| formula | space group | functional | total magnetic moment [μB/formula unit] |
|---|---|---|---|
| Mg2CdSb2 | P3m1, trigonal | r2SCAN+rVV10 | 0.00 |
| Mn4Ni3Pd | Im-3m, cubic | AM05 | 0.00 |